Simulation summary

- TaNi7 (P-6m2, no. 187), neutral V_Ni defect (site 3 of 3), in the tantalum-rich limit, using a cell of 24 atoms: r²SCAN formation enthalpy 1.51 eV
- RhCo3Sb12 (R-3, no. 148), neutral Co_Sb defect (next to 2 Co), 32 atoms per supercell, pure elements as reference: r²SCAN formation enthalpy 2.96 eV
- Pt6ZnSb (Fm-3m), neutral Zn vacancy, 32-atom cell, from the pure elements: HSE (remark: doubtful: it includes the strain energy of another functional's geometry) formation enthalpy 2.35 eV
- Mg6SeS5 (C2/m), neutral Mg vacancy, Mg-rich: r²SCAN formation enthalpy 5.55 eV
- LaAu2AgAl2 (P-3m1), neutral Au-on-Al antisite, 24-atom cell, from the pure elements: r²SCAN formation enthalpy 0.48 eV
- Hf3PdNiAuAl3 (P3, no. 143), neutral Au_Al defect, 27 atoms per supercell, pure elements as reference: r²SCAN+SOC (remark: doubtful: it includes the strain energy of another functional's geometry) formation enthalpy 0.39 eV
- Ba3In2P4 (C2/c), neutral Ba vacancy, site 4e at 0 0.1 0.25, Ba-rich: r²SCAN+rVV10 formation enthalpy 4.80 eV
- Zn4SSe3 (Cm, no. 8), neutral V_S defect, 32 atoms per supercell, pure elements as reference: PET-OMAD-S (machine-learned potential) formation enthalpy 3.55 eV
- Y2Ir3Ga (P6_3/mmc, no. 194), neutral V_Y defect, 36 atoms per supercell, pure elements as reference: BEEF-vdW (remark: doubtful: it includes the strain energy of another functional's geometry) formation enthalpy 3.12 eV
- MgCdSTe (Pmm2), neutral Cd vacancy, 32-atom cell, from the pure elements: PET-OMat-S (machine-learned potential) formation enthalpy 2.41 eV
- AuCu5Sn4 (P1, no. 1), neutral V_Sn defect (site 2 of 4), 30 atoms per supercell, pure elements as reference: r²SCAN formation enthalpy -0.26 eV
- HfPdNiAl (P-6m2, no. 187), neutral Ni_Pd defect, 32 atoms per supercell, pure elements as reference: LDA (remark: doubtful: it includes the strain energy of another functional's geometry) formation enthalpy 0.55 eV
- Ti4Co7Si6 (Im-3m), neutral Si vacancy, 34-atom cell, from the pure elements: HSE (remark: doubtful: it includes the strain energy of another functional's geometry) formation enthalpy 3.35 eV
- PbVO3 (P4mm), neutral V vacancy, V-rich: r²SCAN+U formation enthalpy 5.34 eV
- CuHg2InSe4 (Cm), neutral Se vacancy, Se-rich: r²SCAN+rVV10 formation enthalpy 0.95 eV
- BaGa2Si2 (Cmcm, no. 63), neutral V_Si defect, 30 atoms per supercell, pure elements as reference: HSE (remark: doubtful: it includes the strain energy of another functional's geometry) formation enthalpy 1.54 eV
- Nb4AuSiC2 (P-6m2, no. 187), neutral V_Si defect, 32 atoms per supercell, pure elements as reference: PET-MAD-S 1.6 (machine-learned potential) formation enthalpy 1.65 eV
- KAg3CdC6N6 (P312, no. 149), neutral Cd_i defect, 34 atoms per supercell, pure elements as reference: HSE formation enthalpy 1.32 eV
- Cu4SnSb (F-43m, no. 216), neutral V_Sn defect, 24 atoms per supercell, pure elements as reference: r²SCAN formation enthalpy -0.74 eV
- TaMoS2Te2 (Pm), neutral H interstitial, 24-atom cell, from the pure elements: r²SCAN (remark: doubtful: it includes the strain energy of another functional's geometry) formation enthalpy -0.27 eV
- ScPd2Ni (P4/mmm, no. 123), neutral Pd_Sc defect, 32 atoms per supercell, pure elements as reference: LDA (remark: doubtful: it includes the strain energy of another functional's geometry) formation enthalpy 3.49 eV
- Zr3CoRu2 (P4/mmm, no. 123), neutral V_Co defect, Co-rich: r²SCAN formation enthalpy 1.45 eV
- BiIn3Sb2Te9 (P1), neutral Bi-on-In antisite (site 3 of 3), 30-atom cell, from the pure elements: MACE-MPA-0 (machine-learned potential) (remark: doubtful: it includes the strain energy of another functional's geometry) formation enthalpy 0.13 eV
- MnPd2 (Pnma), neutral Mn vacancy, Mn-rich: r²SCAN formation enthalpy 2.67 eV
- wurtzite ZnS, neutral V_S defect, S-rich: r²SCAN formation enthalpy 4.07 eV
- BaP2O4H4 (P2/c, no. 13), neutral V_O defect, 44 atoms per supercell, pure elements as reference: HSE06+D3(BJ) (remark: doubtful: it includes the strain energy of another functional's geometry) formation enthalpy 4.52 eV
- Ba2Rh3IrSn4 (P-4m2, no. 115), neutral V_Rh defect (4-fold site), 30 atoms per supercell, pure elements as reference: HSE (remark: doubtful: it includes the strain energy of another functional's geometry) formation enthalpy 1.17 eV
- GeSiO4 (I4_1md, no. 109), neutral H_i defect, 48 atoms per supercell, pure elements as reference: r²SCAN+rVV10 (remark: doubtful: the cell isn't fully relaxed) formation enthalpy 3.65 eV
- SnGe11 (C222, no. 21), neutral V_Ge defect (site 5 of 5), in the tin-rich limit, using a cell of 24 atoms: PET-OMAD-S (machine-learned potential) formation enthalpy 2.12 eV
- Hf3Nb3TiC7 (Cm, no. 8), neutral V_Hf defect (site 3 of 3), 42 atoms per supercell, pure elements as reference: GGA-PBEsol formation enthalpy 8.23 eV
- AlSiCN (P3m1), neutral N vacancy, N-rich: r²SCAN formation enthalpy 5.21 eV
- InBiO4 (P2/c), neutral In-on-Bi antisite, 24-atom cell, from the pure elements: AM05 (remark: doubtful: it includes the strain energy of another functional's geometry) formation enthalpy 1.73 eV